Calculated properties

| formula | space group | case | method | remark | result |
|---|---|---|---|---|---|
| SrSe2 | I4/mcm | electrons in the conduction band | HSE06+SOC | - | highest power factor normalised by the relaxation time at 300 K with a Seebeck coefficient of magnitude no less than 100 microvolts per K 25 ×10¹⁰ W/(m K² s) |
| Ba2Ag2SbP | P-6m2 | holes in the valence band | r2SCAN+SOC | The undoped crystal's own electrons and holes change the coefficient by 10 μV/K or more up to 10¹⁸ per cm³ at 300 K, up to 10¹⁹ at 600 K and up to 10²⁰ at 900 K, and the second set's often at heavier doping and lower temperature too. Those values hang on the gap, and on giving electrons and holes the same relaxation time. r2SCAN usually makes a gap too narrow. HSE06 gives these bands a gap of 0.38 eV | maximum PF/τ at 300 K 3.1 ×10¹⁰ W/(m K² s); maximum PF/τ at 600 K 11 ×10¹⁰ W/(m K² s); maximum PF/τ at 900 K 20 ×10¹⁰ W/(m K² s) |
| MgZrN2 | Pnma | holes | HSE06+SOC | - | highest power factor normalised by the relaxation time at 600 K with a Seebeck coefficient of magnitude no less than 100 microvolts per K 14 ×10¹⁰ W/(m K² s); highest power factor normalised by the relaxation time at 900 K with a Seebeck coefficient of magnitude no less than 100 microvolts per K 34 ×10¹⁰ W/(m K² s) |
| Zr2Ni2AlSb | I-42d | holes in the valence band | HSE06+SOC | - | maximum PF/τ at 300 K 29 ×10¹⁰ W/(m K² s); maximum PF/τ at 600 K 48 ×10¹⁰ W/(m K² s); maximum PF/τ at 900 K 54 ×10¹⁰ W/(m K² s) |
| Zn4P6N12Te | I-43m | holes in the valence band | r2SCAN+SOC | The holes are so heavy that they may hop rather than move in bands, which the calculation assumes | maximum PF/τ at 300 K 15 ×10¹⁰ W/(m K² s); maximum PF/τ at 600 K 16 ×10¹⁰ W/(m K² s); maximum PF/τ at 900 K 16 ×10¹⁰ W/(m K² s) |
| 2H-SnS2 | P-3m1 | electrons | HSE06+SOC | - | maximum PF/τ at 300 K 21 ×10¹⁰ W/(m K² s); maximum PF/τ at 600 K 53 ×10¹⁰ W/(m K² s); maximum PF/τ at 900 K 84 ×10¹⁰ W/(m K² s) |
| L12 TiPt3 | Pm-3m | holes in the valence band | HSE06+SOC | - | maximum PF/τ at 300 K 0.36 ×10¹⁰ W/(m K² s); maximum PF/τ at 600 K 0.20 ×10¹⁰ W/(m K² s); maximum PF/τ at 900 K 0.10 ×10¹⁰ W/(m K² s) |
| PbZrO3 (lead zirconate) | P4mm | holes in the valence band | r2SCAN+SOC | - | maximum PF/τ at 300 K 7.3 ×10¹⁰ W/(m K² s); maximum PF/τ at 600 K 25 ×10¹⁰ W/(m K² s); maximum PF/τ at 900 K 53 ×10¹⁰ W/(m K² s) |
| Pb2TeO5 | C2/c | electrons in the conduction band | r2SCAN+SOC | - | maximum PF/τ at 300 K 5.6 ×10¹⁰ W/(m K² s); maximum PF/τ at 600 K 15 ×10¹⁰ W/(m K² s); maximum PF/τ at 900 K 29 ×10¹⁰ W/(m K² s) |
| 2H-silver gallium oxide | - | electrons in the conduction band | r2SCAN+SOC | The undoped crystal's own electrons and holes change the coefficient by 10 μV/K or more up to 10¹⁸ per cm³ at 900 K, and the second set's often at heavier doping and lower temperature too. Those values hang on the gap, and on giving electrons and holes the same relaxation time. r2SCAN usually makes a gap too narrow. HSE06 gives these bands a gap of 2.05 eV | maximum PF/τ at 300 K 2.6 ×10¹⁰ W/(m K² s); maximum PF/τ at 600 K 7.4 ×10¹⁰ W/(m K² s); maximum PF/τ at 900 K 13 ×10¹⁰ W/(m K² s) |
| BaIn(BF4)F2 | P1 | holes in the valence band | r2SCAN+SOC | The holes are so heavy that they may hop rather than move in bands, which the calculation assumes | maximum PF/τ at 300 K 9.8 ×10¹⁰ W/(m K² s); maximum PF/τ at 600 K 19 ×10¹⁰ W/(m K² s); maximum PF/τ at 900 K 23 ×10¹⁰ W/(m K² s) |
| TeSe2 | R-3m | electrons in the conduction band | HSE06+SOC | - | maximum PF/τ at 300 K 3.3 ×10¹⁰ W/(m K² s); maximum PF/τ at 600 K 11 ×10¹⁰ W/(m K² s); maximum PF/τ at 900 K 20 ×10¹⁰ W/(m K² s) |